formula; symmetry; method; modulus of rigidity (G) [GPa]; E-modulus [GPa]; Poisson ratio; mass per unit volume [g/cm^3]; bulk modulus of elasticity [GPa]; elastic anisotropy index Aᵁ
C₉H₆O₈Pb₂; P1̄, triclinic; r²SCAN+rVV10; 14.2; 36.8; 0.30; 4.11; 25.9; 3.7
Ca₂RuRh₃Si₄; P4̄m2, tetragonal; r2SCAN meta-GGA; 79.8; 198; 0.24; 5.99; 126; 0.32